Simulation summary

Crystal  Symmetry  experiment  Method  Result
Zr3Co3Ga  Cmcm  -  r²SCAN  formation energy relative to the convex hull 86 meV/atom; cohesive energy Ec 5.19 eV per atom; electronic density of states at the Fermi level N(EF) 0.68 per eV per atom; γ_band 11.20 mJ/(mol K²); mass density 7.78 g/cc
WCo3  Pmmn  -  PBEsol+DMFT  γ 24.316 mJ/(mol K²)
SrPt2Sb2  P4/nmm  SrPt2Sb2 (possible derivative of CaBe2Ge2 type, structure unresolved): Sommerfeld coefficient = 9.2 mJ/(mol K²) (polycrystal, specific heat)  r²SCAN  formation energy relative to the convex hull 2 meV/atom; cohesive energy Ec 4.50 eV per atom; electronic density of states at the Fermi level N(EF) 0.51 per eV per atom; γ_band 5.95 mJ/(mol K²); mass density 10.24 g/cc; spin-orbit-corrected formation energy per atom -0.816 eV per atom
BaNiCo3O8  R-3m  -  r²SCAN  formation energy relative to the convex hull 0.0 meV/atom; cohesive energy Ec 4.91 eV per atom; electronic density of states at the Fermi level N(EF) 0.10 per eV per atom; γ_band 3.0 mJ/(mol K²); mass density 4.94 g/cc